BaCO3 (space group P63mc) by HSE06 hybrid DFT → theoretical E_gap 6.32 eV
PbSe2Zn (space group P3m1) by HSE06@PBE → theoretical E_gap 1.01 eV